Simulation summary

formula & symmetry & method & remark & result \\
\hline
A-site-ordered perovskite Fe₄Cu₃CaO₁₂ & Im-3, #204 & r²SCAN+U & - & unit cell volume (Z = 2) 396.0 Å³ \\
tetragonal Cd₄RhLa₂Ge₂ & I4/mmm, #139 & PBEsol & - & unit cell volume (18 atoms) 418.2 Å³; volume per atom 23.23 Å³ \\
rhombohedral MoNbS₄ & R3m, #160 & HSE06+D3(BJ) & - & unit cell volume (hexagonal axes, Z = 3) 308.2 Å³ \\
InAl3Te6 & P32 & r²SCAN+rVV10 & - & unit cell volume 982.8 Å³; number of formula units Z 3 \\
Ga4Sb3As & C2 & r²SCAN+rVV10 & - & unit cell volume 859.8 Å³; number of formula units Z 4 \\
rhombohedral BiOsCa₂O₆ & R-3, #148 & r2SCAN & - & unit cell volume (hexagonal axes, Z = 3) 415.4 Å³ \\
trigonal Bi₂Mg₂Ca & P-3m1, #164 & PBEsol & - & unit cell volume (Z = 1) 147.4 Å³ \\
cubic AlAg₂NaF₆ & Fm-3m, #225 & PBEsol & - & unit cell volume 499.1 Å³; number of atoms in the cell 40 \\
cubic Be₃Zn₄Si₃O₁₂S & P-43n, #218 & r2SCAN & - & unit cell volume 531.8 Å³; number of atoms in the cell 46 \\
hexagonal TaSe₂ & P6₃/mmc, #194 & LDA & - & unit cell volume (Z = 2) 126.2 Å³; volume per atom 21.03 Å³ \\
tetragonal GaIr₅Sc₄ & P4/mmm, #123 & r2SCAN & - & unit cell volume 159.9 Å³; number of formula units Z 1 \\
D023 Al₃Hf & I4/mmm, #139 & revPBE+D3 & - & unit cell volume (16 atoms) 261.6 Å³ \\
rhombohedral NiInO₃ & R3c, #161 & PET-OMat-S (machine-learned potential) & - & unit cell volume (hexagonal axes, Z = 6) 336.5 Å³ \\
trigonal HgLiKF₆ & P312, #149 & LDA & - & unit cell volume (Z = 1) 133.0 Å³ \\
tetragonal RhSr₂O₄ & I4/mmm, #139 & LDA & doubtful & unit cell volume 182.4 Å³; number of atoms in the cell 14 \\
monoclinic GaY₄TeS₂ & P2/m, #10 & r2SCAN & - & unit cell volume (8 atoms) 195.2 Å³ \\
cubic Cr₃CaO₄ & Pm-3n, #223 & r²SCAN+U & - & unit cell volume (16 atoms) 182.7 Å³ \\
orthorhombic Al₄NiTi & Amm2, #38 & LDA & - & unit cell volume (Z = 2) 168.1 Å³; volume per atom 14.01 Å³ \\
monoclinic NpSr₂Rb₃Te₆ & C2/m, #12 & r²SCAN+rVV10 & - & unit cell volume (Z = 2) 958.1 Å³ \\
hexagonal Co₆MoTa & P-6m2, #187 & r2SCAN & - & unit cell volume (8 atoms) 91.30 Å³ \\
cubic Ti₇Ag & Fm-3m, #225 & MACE-MPA-0 (machine-learned potential) & - & unit cell volume (Z = 4) 546.6 Å³ \\
CdAs2 & I4122 & PW91 & - & unit cell volume (12 atoms) 320.4 Å³ \\
rhombohedral NbAu₃Se₃Te & R3m, #160 & PBEsol & - & unit cell volume (hexagonal axes) 658.7 Å³; number of formula units Z 3 \\
orthorhombic GaIn₂N₃ & Immm, #71 & PET-MAD-S 1.6 (machine-learned potential) & - & unit cell volume 138.7 Å³; number of atoms in the cell 12 \\